First-principles data

Crystal, Symmetry, Theory, Mean Bader charge (C) [e], Mean Bader charge (H) [e], Mean Bader charge (N) [e]
C4H12N6, P2_1/c, r2SCAN+rVV10, 0.67, 0.17, -0.77